crystal, space group, theory, electron mass m* in the basal (ab) plane [mₑ], electron effective mass along c [mₑ]
tetragonal Ba2ScO3Cl, "P4/nmm, No. 129", DFT-r2SCAN, 0.52, 1.4